First-principles data

## MnCu2Zn6 (space group C2/m)
r2SCAN results
calculated band gap: 0.00 eV

## ordered Mg0.5Zn0.5Se (space group Cm), electron transport
r2SCAN + spin-orbit coupling results
Seebeck coefficient S at T = 300 K and doping concentration 1e+18 cm⁻³: -274 μV/K
Seebeck coefficient S at T = 300 K and doping concentration 1e+19 cm⁻³: -107 μV/K
Seebeck coefficient S at T = 300 K and doping concentration 1e+20 cm⁻³: -28 μV/K

## Li2AgAuTiS4 (space group I222)
PBEsol+SOC results
calculated band gap: 1.27 eV

## La5Sn2Bi (space group I4/mcm)
r2SCAN results
La 5d PDOS at E_F (states/eV/La atom): 0.80
La 4f PDOS at E_F (states/eV/La atom): 0.069
Sn 5s PDOS at E_F (states/eV/Sn atom): 0.008
Sn 5p PDOS at E_F (states/eV/Sn atom): 0.17
Bi 6s PDOS at E_F (states/eV/Bi atom): 0.006
Bi 6p PDOS at E_F (states/eV/Bi atom): 0.060

## PtI2Br (space group C2/c), -1% biaxial strain in the (001) plane
MACE-MPA-0 (machine-learned potential) results
cell volume per atom: 34.7 Å³/atom

## KOsOCl4 (space group C2/m)
r2SCAN+rVV10 results
E above hull: 0.0 meV atom⁻¹
cohesive energy: 3.80 eV atom⁻¹
density ρ: 4.17 g/cm^3
DFT+SOC formation energy: -1.286 eV atom⁻¹

## Mo2Fe (space group I4/mcm)
r2SCAN results
average Bader volume of Mo: 15.2 Å3
average Bader volume of Fe: 11.8 Å3

## La3MnAl3Si2 (space group P-62m)
r2SCAN results
slope of ln(magnetic moment) vs. ln(volume): 0.58
K: 70.5 GPa

## LaSnSb2 (space group P4/nmm)
r2SCAN+rVV10 results
calculated energy gap including spin-orbit interaction: 0.00 eV

## tetragonal rutile SnO2, -3% uniaxial strain parallel to [110]
PET-OMAD-S (machine-learned potential) results
total energy per atom referenced to zero strain: 11.58 meV atom⁻¹
uniaxial stress σ (positive in tension): -10.44 GPa

## SnS2 (space group Fd-3m), Ga_Sn
r2SCAN with HSE06 band edges results
ZPL position for electron capture by a center of charge 0: 1.41 eV
relaxation energy E_rel (electron capture, initial charge 0): 0.66 eV
average phonon energy for electron capture in charge state 0: 27 meV
lower-bound estimate of the Huang–Rhys parameter S for electron trapping in charge state 0: 24.5
classical barrier for nonradiative electron capture in the 0 charge state: 0.21 eV
emission maximum assuming radiative electron capture by a center of charge 0: 0.75 eV

## TiMoMn4 (space group F-43m), Cu_Mn, 1 out of 16
PBEsol results
density of states N(E) averaged over approximately E_F ± 0.4 eV: 1.318 states/eV per atom

## BaAuSb (space group I41md)
HSE06 results
calculated energy gap including spin-orbit interaction: 0.00 eV

## Ta2MoSi6 (space group C222)
r2SCAN results
cell volume per atom: 14.1 Å³/atom

## W2TiSi2C5 (space group R3m)
PBEsol results
cell volume per atom: 11.8 Å³/atom

## Nd2MgCu2 (space group P4/mbm)
r2SCAN results
phonon cutoff frequency: 198 1/cm
first moment of the normalized phonon density of states: 115 1/cm
equivalent Debye temperature for the first phonon frequency moment: 220 K
maximum phonon gap: 0 1/cm
zero-point energy (ZPE): 21.3 meV atom⁻¹
c_V(298 K): 0.275 J g⁻¹ K⁻¹